{"compound": "Bi4O7", "space_group": "P-1, no. 2", "method": "r2SCAN meta-GGA", "unit cell volume [Å³]": 344.3, "number of formula units Z": 2, "volume per atom [Å³]": 15.65}
{"compound": "chalcopyrite MgSiN2", "method": "vdW-DF2", "volume of the conventional unit cell [Å³]": 176.5, "number of atoms in the cell": 16, "volume per atom [Å³]": 11.03}
{"compound": "SnBi2CaO6", "space_group": "R-3, no. 148", "method": "AM05", "volume of the conventional unit cell (hexagonal axes, Z = 3) [Å³]": 452.2}
{"compound": "MnSnNBi", "space_group": "P3m1", "method": "GGA-PBEsol", "remark": "not the ground state", "unit cell volume [Å³]": 84.83, "number of formula units Z": 1}
{"compound": "Fe4Ca3Ge4", "space_group": "I-43m, no. 217", "method": "r2SCAN meta-GGA", "unit cell volume [Å³]": 418.0, "number of formula units Z": 2, "volume per atom [Å³]": 19.00}
{"compound": "rock-salt RbF", "space_group": "Fm-3m", "method": "GGA-PBE", "unit cell volume [Å³]": 189.3, "number of atoms in the cell": 8}
{"compound": "LiK2SbS4", "space_group": "I-42m, no. 121", "method": "r2SCAN+rVV10", "cell volume V (Z = 2) [Å³]": 390.1}
{"compound": "Ga6NSb5", "space_group": "P3m1, no. 156", "method": "PET-OMat-S (machine-learned potential)", "unit-cell volume [Å³]": 324.8, "number of formula units Z": 1}
{"compound": "FeGaAs2O8", "space_group": "I-4, no. 82", "method": "r2SCAN+U", "cell volume (48 atoms) [Å³]": 812.6}
{"compound": "WCu3O6", "space_group": "Pa-3, no. 205", "method": "r2SCAN+U", "volume of the conventional unit cell (Z = 8) [Å³]": 940.8}
{"compound": "ordered SnZr0.5Ti0.5O3", "space_group": "Amm2, no. 38", "method": "GGA-PBE", "unit cell volume [Å³]": 291.2, "number of atoms in the cell": 20, "volume per atom [Å³]": 14.56}
{"compound": "HfGeO4", "space_group": "I41/a, no. 88", "method": "LAK", "volume of the unit cell [Å³]": 253.5, "number of formula units Z": 4, "volume per atom [Å³]": 10.56}
{"compound": "SnGeSe2", "space_group": "R-3m, no. 166", "method": "r2SCAN meta-GGA", "cell volume (hexagonal axes) [Å³]": 295.9, "number of formula units Z": 3}
{"compound": "C5H4", "space_group": "Pm", "method": "r2SCAN+rVV10", "conventional cell volume [Å³]": 305.1, "number of formula units Z": 5}
{"compound": "W2CoTa", "space_group": "F-43m, no. 216", "method": "GGA-PBEsol", "remark": "not the ground state", "unit cell volume [Å³]": 239.2, "number of formula units Z": 4}
{"compound": "Ta2S", "space_group": "P4/nmm", "method": "rVV10", "volume of the unit cell (6 atoms) [Å³]": 106.9}